Computed values

- Zr4Pt2N (#227): r2SCAN bulk modulus at 300 K 177 GPa, heat capacity at constant pressure at 300 K 163.8 J/(mol K), specific heat at 300 K 0.213 J/(g K), electrons part of heat capacity 2.1 J/(mol K)